At the DFT-r2SCAN level, the (100) surface of BaRuP (P4/nmm) (4.0 Å film) shows a mean distance to the nearest neighbour of 2.553 Å, a distance between the film's outermost nuclei of 2.750 Å and a shortest distance between two atoms of 2.259 Å.
According to DFT-PBEsol, U<sub>2</sub>N<sub>2</sub>Te (I4/mmm, No. 139) ([100], [001] shear strain component = +5.4%) has a mean distance to the nearest neighbour of 2.428 Å, a shortest distance from U to its first shell of neighbours of 2.223 Å and a longest distance from U to its first shell of neighbours of 2.234 Å.